Simulation summary

| crystal | space group | method | remark | highest optical phonon frequency at Γ [cm^-1] |
|---|---|---|---|---|
| Ni6TiZr | Cmmm, no. 65 | PBEsol | without LO-TO splitting | 266 |
| Ni3Au3Co | Imm2, no. 44 | PET-OMat-S (machine-learned potential) | without LO-TO splitting | 252 |